Crystal; Space group; System; measured; Method; Remark; Result
beta-GaS; P63/mmc; at 2 GPa; GaS (hexagonal layered, P63/mmc) at ambient pressure: smallest direct gap 3.1 eV; HSE06+D3; -; calculated minimum vertical band gap 2.734 eV
Suzuki-type Li₆MgBr₈; -; -; -; DFT (r2SCAN); -; "shear elastic modulus 16.2 GPa; Young's modulus 39.8 GPa; Poisson's ratio 0.23; density 3.54 g/cm³; bulk modulus 24.8 GPa; elastic anisotropy index Aᵁ 0.15"
BaLaZn₂Si₂; P-3m1, #164; -1% (0001) biaxial strain; -; DFT (r2SCAN); -; lowest Γ-point phonon frequency excluding acoustic modes (imaginary reported as negative) 74.13 cm⁻¹
Pr₂TiO₅; Pnma, #62; -; -; DFT (r2SCAN); -; "density 5.60 g/cm³; ΔE vs. competing phases -22 meV/atom"
amorphous Hf₀.₉Y₀.₁O₁.₉₅; -; -; -; r2SCAN+rVV10; a learned potential made the glass; density 9.25 g/cm³
C₆H₅I₂N; P2₁2₁2₁, #19; +2% (010) biaxial strain; -; r2SCAN+D3(BJ); -; direction-averaged hole mass mh (harmonic mean) 3.620 m_0
FrAcS₂; R-3m, #166; -; -; r2SCAN+rVV10; -; "B/G ratio 1.90; longitudinal sound velocity 3.30 km/s; shear wave velocity 1.84 km/s; mean sound speed 2.04 km/s; Debye temperature (ΘD) 185 K; minimum lattice thermal conductivity κ_min 0.36 W m-1 K-1"
NaV₃O₇; C2, #5; -; -; r2SCAN+U shifted to the HSE06 gap; -; "calculated offset of the absorption onset above the band gap 0.21 eV; optical absorption edge at 10 μm⁻¹ (direct transitions only) 2.59 eV; 589 nm absorption coefficient due to k-conserving transitions 0.00 per μm; ideal PCE at 0.5 μm absorber thickness (direct transitions only) 13.1 %"
rock-salt caesium fluoride; -; -; -; WC; -; conduction-band effective mass 0.41 m_0
FeVO4; C2/m; -; -; r2SCAN+U; -; magnetic moment 0.00 μB/atom
C₂₀H₁₄N₂; P2₁, #4; -; -; r2SCAN+rVV10; -; calculated band gap 2.80 eV
V2S3; P-1; (11-1) surface, ending in 3 S over 4 V; -; DFT (r2SCAN); -; change in distance of the outermost S atoms from the slab midplane on relaxation 0.09 Å